According to r2SCAN+rVV10, SnIn4MnSe8 (R3m) has a site moments (Mn) of 4.31 μB. At the r2SCAN+rVV10 level, single-layer molybdenum ditelluride/niobium(110) shows a unrelaxed work of separation of 1.533 J/m², a spacing of 2.61 Å, a work function of the contact of 4.669 eV and a change of vacuum level on adding the sheet of -0.408 eV. In experiments on unstrained PdCu3 (Fm-3m), the band gap is 0 eV (a metal, no gap). According to HSE06 hybrid DFT, L12 PdCu3 (Pm-3m) (-2% uniaxial strain along [111]) has a calculated band gap of 0.00 eV. According to HSE06 hybrid DFT, the (101) surface of GaCuTeS (I212121) (Cu-terminated, with S beneath, from the bulk band edges) has a surface ionization energy of 5.38 eV. At the r2SCAN+rVV10 level, a ruthenium(0001)/rutile-structured zinc fluoride (100) stack shows a spacing of 1.99 Å. According to r2SCAN meta-GGA, Zn5YBa4 (P4/mmm) has a states at the Fermi level of 0.72 per eV per atom. At the r2SCAN meta-GGA level, Cu2Rh3Ca (P6/mmm) (remark: metallic, and in good metals electrons carry most of the heat) shows a bulk over shear modulus of 2.36, a longitudinal sound speed of 5.25 km/s, a transverse sound speed of 2.74 km/s, a mean sound speed of 3.06 km/s, a Debye temperature of 361 K and a minimum lattice thermal conductivity of 0.94 W/(m K). According to r2SCAN+rVV10, NpLaLi2Te4 (P2/m) has a cohesive energy of 4.24 eV/atom, a density of 6.08 g/cm³ and a formation energy with spin-orbit coupling of -1.407 eV/atom. At the HSE06+BSE level, Zn4AsPN6 (Cm) shows a refractive index at 589 nm with excitons of 2.387. At the r2SCAN+rVV10 level, GaIrTaLi (F-43m) shows an energy above competing phases of -101 meV/atom. At the r2SCAN meta-GGA level, the (010) surface of 6-manganese tetraphosphide (MnP4-terminated, with MnP2 beneath) shows a work function of 4.84 eV. According to r2SCAN meta-GGA, CaSc2TiO6 (R3) (at 300 K) has a lattice thermal conductivity of 7.3 W/(m K), an isotopically pure lattice thermal conductivity of 7.4 W/(m K), a lattice thermal conductivity in 100 nm grains of 4.7 W/(m K), a lattice thermal diffusivity of 2.7 mm²/s, an isochoric heat capacity of 2.68 MJ/(m³ K) and a heat capacity weighted anharmonic linewidth percent of frequency of 2.5. At the HSE06 hybrid DFT level, CoRuTi2Sb2 (R3m) shows a density of states within about 0.2 eV of the Fermi level of 0.536 states/eV per atom. At the SCAN level, LiZnN (F-43m) (+0.5% uniaxial strain along [111]) shows an energy relative to the unstrained cell of 0.132 meV/atom and a uniaxial stress, positive in tension of 0.979 GPa. At the PET-OMAD-S (machine-learned potential) level, ScRbO2 (P63/mmc) (-1% uniaxial deformation along [1-100]) shows a lowest optical phonon at the zone centre (negative if imaginary) of 68.06 cm⁻¹. At the r2SCAN meta-GGA level, Sc2Mo (P4/nmm) shows an interband ε2 (0.5 eV) of 85, an interband ε2 (0.75 eV) of 61, an interband ε2 (1 eV) of 43, an interband ε2 (1.25 eV) of 30, an interband ε2 (1.5 eV) of 23 and an interband ε2 (2 eV) of 17. At the r2SCAN meta-GGA level, Sn3Ir2La4Ge2 (C2/m) shows a field gradient Vzz (Ge) of -8.26 ×10²¹ V/m², a field gradient's asymmetry (Ge) of 0.56, a quadrupole coupling size (Ge) of 39.2 MHz and a highest NQR line (Ge) of 6.36 MHz. According to r2SCAN meta-GGA, BaTi2O5 (barium dititanate) (C2) has a refractive indices for light polarised (at θ = 5° from z and φ = 180° from x) of 2.168, a refractive indices for light polarised (at θ = 85° from z and φ = 0° from x) of 2.231 and a refractive indices for light polarised (along b) of 2.232. At the r2SCAN meta-GGA level, AuNi4Sc5 (P4/mmm) shows a width of hyperbolic range of 0.00 eV and a mean interband ε2 from 800 to 2500 nm of 12. According to r2SCAN+U, V3O5F3 (Cc) has an electrons per atom (filled shells, V 3d) of 2.9, a band centre from the valence band top (filled shells, V 3d) of -4.24 eV, an electrons per atom (filled shells, O 2p) of 4.7, a band centre from the valence band top (filled shells, O 2p) of -3.94 eV, an electrons per atom (filled shells, F 2p) of 5.6 and a band centre from the valence band top (filled shells, F 2p) of -4.96 eV. At the r2SCAN meta-GGA level, Y5Ag2Te (I4/mcm) shows an elastic constant (C11) of 84.4 GPa, an elastic constant (C12) of 42.9 GPa, an elastic constant (C13) of 47.2 GPa, an elastic constant (C33) of 86.2 GPa, an elastic constant (C44) of 38.1 GPa and an elastic constant (C66) of 20.7 GPa. At the r2SCAN meta-GGA level, Sr2SeO5 (I4mm) shows a gap slope with pressure of 0.4 meV/GPa, a calculated gap slope with log volume of -0.02 eV, a calculated least direct gap slope with log volume of -0.02 eV and a hydrostatic bulk modulus of 61.9 GPa. According to r2SCAN meta-GGA, SnCo2P (Pmmn) has a states at the Fermi level per eV per atom of its element (Co 3d) of 0.60, a states at the Fermi level per eV per atom of its element (Sn 5s) of 0.047, a states at the Fermi level per eV per atom of its element (Sn 5p) of 0.16 and a states at the Fermi level per eV per atom of its element (P 3p) of 0.20. According to r2SCAN meta-GGA, ZnHf2N (R-3m) (remark: metallic, and in good metals electrons carry most of the heat) has an electronic thermal conductivity by Wiedemann Franz at 300 K of 29 W/(m K), a bulk over shear modulus of 1.63, a longitudinal sound speed of 4.88 km/s, a transverse sound speed of 2.84 km/s, a mean sound speed of 3.15 km/s, a Debye temperature of 377 K and a minimum lattice thermal conductivity of 0.95 W/(m K).